Calculated properties

[r2SCAN+U] Cs2NiCoO4 (space group P-1, no. 2): cell volume (Z = 4) = 571.2 Å³
[Stillinger-Weber (force field)] wurtzite cadmium selenide: unit cell volume = 110.7 Å³, number of formula units Z = 2
[r2SCAN+rVV10] Ag2HgGeTeSe3 (space group Cm, no. 8): volume of the conventional unit cell = 433.9 Å³, number of atoms in the cell = 16
[PBEsol] YSc2BN4 (space group I-4m2): unit cell volume = 179.8 Å³, number of atoms in the cell = 16
[PET-OMat-S (machine-learned potential)] GaAlNAs (space group P3m1): unit cell volume (4 atoms) = 66.11 Å³, volume per atom = 16.53 Å³
[HSE06] LT-zirconium molybdate: cell volume (22 atoms) = 403.0 Å³, volume per atom = 18.32 Å³
[LDA] NiAs-type cobalt arsenide: volume of the unit cell (4 atoms) = 51.79 Å³, volume per atom = 12.95 Å³
[PET-OMat-S (machine-learned potential)] MgIn2ZrN4 (space group I-42m): cell volume V = 244.2 Å³, number of atoms in the cell = 16
[PET-OMat-S (machine-learned potential)] GeSi8C (space group R3m, no. 160): unit cell volume (hexagonal axes) = 558.8 Å³, number of formula units Z = 3, volume per atom = 18.63 Å³
[PET-MAD-S 1.6 (machine-learned potential)] CaAgAs2 (space group P4/nmm, no. 129) (remark: doubtful: it relaxed to a cell whose proportions differ from the given one's by over 8%): unit-cell volume = 172.3 Å³, number of formula units Z = 2
[r2SCAN+rVV10] Cs2TeSe3 (space group Cm, no. 8): unit cell volume = 491.5 Å³, number of formula units Z = 2
[r2SCAN] La2Co4Cu5Ag (space group Pmmm, no. 47): unit cell volume (Z = 1) = 187.8 Å³
[r2SCAN] Al2SiO4F2 (space group Cm, no. 8): volume of the conventional unit cell = 174.8 Å³, number of atoms in the cell = 18
[r2SCAN] TiNb3Al8 (space group I4/mmm, no. 139): unit cell volume = 382.8 Å³, number of atoms in the cell = 24
[r2SCAN] K3NiO2 (space group P41212): volume of the conventional unit cell = 498.5 Å³, number of atoms in the cell = 24
[PET-OMAD-S (machine-learned potential)] Al3P2Sb (space group P3m1, no. 156): conventional cell volume (6 atoms) = 138.2 Å³
[r2SCAN] Hf2Rh6C (space group Fm-3m, no. 225): conventional cell volume = 506.7 Å³, number of atoms in the cell = 36
[PET-OMAD-S (machine-learned potential)] Re2Ag (space group Fmmm, no. 69): unit cell volume (Z = 4) = 185.1 Å³
[B3LYP] Cs2La2OSe3 (space group P3m1, no. 156): cell volume V (Z = 1) = 264.5 Å³, volume per atom = 33.06 Å³
[r2SCAN] MoFe (space group R-3m): unit cell volume (hexagonal axes, 78 atoms) = 1051 Å³
[EAM (force field)] PtNi5 (space group P2/m, no. 10): volume of the conventional unit cell (Z = 1) = 67.24 Å³
[PET-OMat-S (machine-learned potential)] tungsten trisulfide (space group P4/ncc, no. 130) (remark: doubtful: it relaxed to a cell whose proportions differ from the given one's by over 8%): unit cell volume (Z = 4) = 446.4 Å³
[PBEsol] AuAgCo6In4 (space group P3m1, no. 156): volume of the conventional unit cell = 176.8 Å³, number of atoms in the cell = 12
[r2SCAN] CeMgPd (space group P-62m, no. 189): cell volume = 209.6 Å³, number of formula units Z = 3